First-principles data

tetragonal Cd2PAt (space group I-42d) was studied in HSE06, where its computed least direct gap equals 1.50 eV, its computed band gap with spin-orbit coupling equals 1.06 eV and its computed least direct gap with spin-orbit coupling equals 1.06 eV.